tetragonal TaBiBa2O6 (I4/m) by DFT (PBE) → unit cell volume (Z = 2) 324.7 Å³, volume per atom 16.24 Å³
monoclinic AuIr3Hf4 (Pm) by SevenNet-l3i5 (machine-learned potential) → cell volume 148.4 Å³, number of formula units Z 1, volume per atom 18.55 Å³
monoclinic VTiY2O6 (P2_1/c) by r²SCAN+U → unit cell volume 229.6 Å³, number of formula units Z 2
monoclinic TaTiSe4 (C2/m) by rev-vdW-DF2 → cell volume V (12 atoms) 260.6 Å³
tetragonal AlGaP2 (P-4m2) by DFT (PBEsol) → unit cell volume 81.20 Å³, number of atoms in the cell 4
hexagonal Ge3C (P-6m2) by PET-MAD-S 1.6 (machine-learned potential) → conventional cell volume (8 atoms) 140.2 Å³, volume per atom 17.52 Å³
monoclinic Si2O7S (C2) by r²SCAN0 → cell volume (20 atoms) 290.4 Å³
monoclinic Ti2GeWN6 (P2_1/c) by DFT (r2SCAN) → unit cell volume (80 atoms) 977.6 Å³
monoclinic TiTeSe4 (C2/m) by r²SCAN+rVV10 → volume of the unit cell (12 atoms) 302.3 Å³
tetragonal Al3ZnNi3Fe (P4mm) by WC → unit cell volume (Z = 1) 93.59 Å³, volume per atom 11.70 Å³
rhombohedral Cu3LaS3 (R-3) by DFT (r2SCAN) → unit cell volume (hexagonal axes, Z = 6) 790.4 Å³
hexagonal AlGaRh2Ta2 (P-6m2) by DFT (PBEsol) → cell volume V (6 atoms) 89.53 Å³
trigonal ScNaTe2 (P-3m1) by DFT-LDA → unit cell volume (4 atoms) 108.4 Å³
trigonal GaIn3N4 (P3m1) by MACE-MPA-0+D3(BJ) (machine-learned potential) → volume of the conventional unit cell 117.8 Å³, number of formula units Z 1
tetragonal Al5MoSc2 (I4mm) by PET-OMat-S (machine-learned potential) → unit cell volume (Z = 2) 276.3 Å³
orthorhombic Cd4PtPr (Cmcm) by DFT (r2SCAN) → volume of the conventional unit cell 555.8 Å³, number of formula units Z 4
trigonal Al2Pt2LaZn (P-3m1) by r²SCAN+SOC → unit cell volume (Z = 1) 113.7 Å³, volume per atom 18.95 Å³
hexagonal GaNiAgSc (P6_3mc) by DFT (r2SCAN) → volume of the unit cell 130.8 Å³, number of formula units Z 2
Hf2NH2 (P-3m1) by DFT (PBEsol) → volume of the unit cell (Z = 1) 48.00 Å³
orthorhombic W4TaZrHf2Si4 (Amm2) by r²SCAN+SOC → volume of the conventional unit cell 381.2 Å³, number of formula units Z 2, volume per atom 15.89 Å³
hexagonal BeZnMgO3 (P6_322) by DFT (r2SCAN) → volume of the unit cell (12 atoms) 109.1 Å³
Rb2PbPBr (Cmmm) by SCAN → cell volume V 385.2 Å³, number of atoms in the cell 10
K2MoO2S2 (C2/c) by r²SCAN+rVV10 → unit cell volume 628.6 Å³, number of formula units Z 4
tetragonal Hg5S2Se2Te (I-4m2) by Stillinger-Weber (force field) → unit cell volume 557.3 Å³, number of formula units Z 2
monoclinic Mo2WS6 (Cm) by GFN1-xTB (tight binding) → volume of the unit cell 311.7 Å³, number of formula units Z 2, volume per atom 17.32 Å³
Mg3ZnSi4N8 (P1) by BLYP → unit cell volume 178.0 Å³, number of formula units Z 1
monoclinic BiPt2BaSb (P2_1/m) by DFT (PBEsol) → cell volume V (Z = 2) 245.7 Å³
Au2SnGeTe4 (Fmm2) by PET-OMat-S (machine-learned potential) → unit cell volume 1061 Å³, number of atoms in the cell 32, volume per atom 33.15 Å³
HgZn3S4 (P-4m2) by Stillinger-Weber (force field) → cell volume 168.3 Å³, number of formula units Z 1
MgTiNi (P4/nmm) by EAM (force field) → conventional cell volume 104.8 Å³, number of atoms in the cell 6
BaSr3Zr2O8 (Amm2) by SevenNet-0 (machine-learned potential) → conventional cell volume (28 atoms) 458.2 Å³
cubic Co3O4 (Fd-3m) by SevenNet-l3i5 (machine-learned potential) (remark: not the ground state) → unit cell volume (Z = 8) 541.2 Å³